Within B3LYP, hexagonal Lu₅In₃ (P6₃/mcm) is found to have a volume of the unit cell of 447.7 Å³ and a number of atoms in the cell of 16.

orthorhombic AlGaSbBi (I2₁2₁2₁) was studied in MACE-MPA-0 (machine-learned potential), where its volume of the unit cell (Z = 4) equals 501.8 Å³.

Within PBE, orthorhombic KLiAu₂S₂ (Amm2) is found to have a volume of the unit cell of 319.1 Å³ and a number of formula units Z of 2.

Within mBEEF, CuBiSF2 (Cmcm) is found to have a volume of the unit cell of 372.5 Å³ and a number of atoms in the cell of 20.

Within r2SCAN+rVV10, monoclinic Cs₂SnGeI₆ (Cm) is found to have a volume of the unit cell of 892.6 Å³ and a number of formula units Z of 2.

trigonal CaTi₂N₃ (P-3m1) was studied in r2SCAN+rVV10, where its volume of the unit cell equals 64.08 Å³ and its number of formula units Z equals 1.

Within PBEsol, tetragonal VFe₂Al (P4/mmm) is found to have a volume of the unit cell of 45.18 Å³, a number of atoms in the cell of 4 and a volume per atom of 11.30 Å³.

trigonal ordered ZnS₀.₅Se₀.₅ (P3m1) was studied in PBEsol+U, where its volume of the unit cell (12 atoms) equals 239.6 Å³.